First-principles data

* CoNi6Ga in P4/mmm, no. 123: r2SCAN net magnetic moment μ 0.68 μ_B/atom
* YIn3N4 in I-42m, no. 121: HSE06+D3 net magnetic moment μ 0.00 μ_B/atom
* KAgNiCl6 in P312, no. 149: r2SCAN+U+rVV10 net magnetic moment μ 0.00 μ_B/atom
* Ag2MnP2S6 in C2/c: r2SCAN+rVV10 net magnetic moment μ 0.00 μ_B/atom
* MnSe in R-3m: WC net magnetic moment μ 0.00 μ_B/atom
* CuFe2GeC2O4F12 in Pmna: r2SCAN+rVV10 (remark: the magnetic order is undecided) net magnetic moment μ 0.05 μ_B/atom
* RbCeMnTe3 in Cmcm, no. 63: r2SCAN+rVV10 net magnetic moment μ 0.00 μ_B/atom
* V5O6 in Fddd, no. 70: r2SCAN net magnetic moment μ 0.00 μ_B/atom
* Sc2SnO2 in I4/mmm, no. 139: r2SCAN+rVV10 net magnetic moment μ 0.00 μ_B/atom
* Li2C2O4·10H2O in C2/m: r2SCAN+rVV10 net magnetic moment μ 0.00 μ_B/atom
* MnCoCdSi in P4mm, no. 99: PBEsol net magnetic moment μ 0.62 μ_B/atom
* spinel MgCo2O4: r2SCAN net magnetic moment μ 0.00 μ_B/atom
* La2CoGa2 in C2/m, no. 12: r2SCAN net magnetic moment μ 0.00 μ_B/atom
* ordered Hf0.5Ti0.5Ag2 in P4/mmm, no. 123: r2SCAN net magnetic moment μ 0.07 μ_B/atom
* K2NiF4-type Sr2CrO4: r2SCAN+U net magnetic moment μ 0.00 μ_B/atom
* Ti3Rh4Si in Pmma: r2SCAN net magnetic moment μ 0.00 μ_B/atom
* EuRh3B in Pm-3m: r2SCAN net magnetic moment μ 1.11 μ_B/atom
* ZrCo2Ge2 in I4/mmm, no. 139: r2SCAN net magnetic moment μ 0.00 μ_B/atom
* CaYbCdSb2 in Cmc2_1, no. 36: r2SCAN+rVV10 net magnetic moment μ 0.00 μ_B/atom
* Ni2PdSnO5 in P2_1, no. 4: r2SCAN+U+rVV10 (remark: the magnetic order is undecided) net magnetic moment μ 0.11 μ_B/atom
* VRuO3 in P-1, no. 2, (010)-oriented surface, 8.5-Å-thick slab: PBEsol net magnetic moment μ 0.03 μ_B/atom
* Mg2SnF6 in P-31m: r2SCAN net magnetic moment μ 0.00 μ_B/atom
* YZnAsO in P4/nmm, no. 129: HSE06 net magnetic moment μ 0.00 μ_B/atom
* lanarkite-type Pb2O(SeO4): r2SCAN net magnetic moment μ 0.00 μ_B/atom